AcBr7Sn2 (Cc) was studied in HSE06, where its theoretical Eg equals 3.6 eV.
rutile HfO2 (P42/mnm) was studied in PBE0@PBE, where its theoretical Eg equals 6.5 eV. Measurements on HfO2 (amorphous) find a band gap of 5.7 eV (electron energy loss spectroscopy).
Within PBE0, Sc2GaN3 (I4/mmm) is found to have a theoretical Eg of 2.3 eV.
wurtzite AlN (P63mc) was studied in SCAN, where its theoretical Eg equals 4.9 eV. Measurements on AlN (P63mc) find a band gap of 6.2 eV (wurtzite, 298 K).
cubic AlP (+2% biaxial strain in the (001) plane, other dimensions held) was studied in rSCAN, where its theoretical Eg equals 1.9 eV. In the lab, unstrained AlP (F-43m) shows a band gap of 2.45 eV (300 K, indirect).
Al2HgS4 (I-4) was studied in DD-RSH-CAM with spin-orbit coupling, where its theoretical Eg equals 3.8 eV.
Within G0W0 with spin-orbit coupling, AuKO2 (Cmcm) is found to have a theoretical Eg of 4.0 eV.
Within GW (G0W0@PBEsol), NaCl-type BaO is found to have a theoretical Eg of 3.2 eV. In experiments on BaO (Fm-3m), the band gap is 3.8 eV (cubic, 300 K).
Ag (Fm-3m) (+3% shear strain between [001] and [110]) was studied in PBEsol, where its theoretical Eg equals 0.0 eV. In experiments on unstrained Ag (Fm-3m), the band gap is 0 eV (a metal, no gap).
Within HSE06, ordered AlP0.5Sb0.5 (R3m) (-1% biaxial strain in the (0001) plane) is found to have a theoretical Eg of 1.1 eV.
HfHgTe4Tl2 (I-42m) was studied in HSE06, where its theoretical Eg equals 1.5 eV.
Within r²SCAN+U, CrFeMgO4 (Imma) is found to have a theoretical Eg of 1.9 eV.